## In<sub>2</sub>S<sub>2</sub>Se (space group No. 5)
PBE results
unit-cell volume: 481.1 Å³
number of atoms in the cell: 20

## HgZn<sub>3</sub>Te<sub>4</sub> (space group No. 38)
PBEsol results
cell volume (16 atoms): 472.4 Å³

## FeNiO<sub>2</sub> (space group No. 12)
revPBE results
unit-cell volume (Z = 2): 78.87 Å³

## Cu4Sn3As (space group P3m1)
r2SCAN+rVV10 results
conventional cell volume: 286.4 Å³
number of formula units Z: 2

## LaCl3 (space group P63/mmc)
HSE06 results
volume of the unit cell: 195.5 Å³
number of atoms in the cell: 8

## PbInCl<sub>3</sub> (space group No. 62)
r2SCAN+rVV10 results
cell volume: 600.0 Å³
number of formula units Z: 4

## AlV (space group No. 187)
PBE results
conventional cell volume: 29.00 Å³
number of atoms in the cell: 2

## La2MgAl7 (space group P-4m2)
r2SCAN+rVV10 results
volume of the unit cell (10 atoms): 216.8 Å³

## Cu<sub>4</sub>Rh<sub>2</sub>NiAl<sub>7</sub> (space group No. 12)
r²SCAN results
cell volume V: 359.9 Å³
number of atoms in the cell: 28

## TaAg<sub>3</sub>Pt<sub>5</sub> (space group No. 44)
EAM (force field) results
cell volume V (Z = 2): 279.3 Å³

## Sc6Ir7Ga16 (space group Fm-3m)
r²SCAN results
cell volume: 1884 Å³
number of atoms in the cell: 116

## Cs<sub>2</sub>Te<sub>5</sub> (space group No. 63)
HSE06 results
unit-cell volume: 1222 Å³
number of formula units Z: 4

## YBiC<sub>3</sub>N<sub>6</sub> (space group No. 161)
PBEsol results
conventional cell volume (hexagonal axes): 1112 Å³
number of formula units Z: 6

## MgPd3 (space group Pmmn)
PET-OMat-S (machine-learned potential) results
conventional cell volume (8 atoms): 125.6 Å³

## Mg<sub>2</sub>Pt<sub>3</sub>Ga (space group No. 166)
r²SCAN results
cell volume V (hexagonal axes, 18 atoms): 298.6 Å³

## Tl<sub>3</sub>Er<sub>2</sub>YSe<sub>6</sub> (space group No. 12)
r2SCAN+rVV10 results
conventional cell volume (Z = 2): 675.1 Å³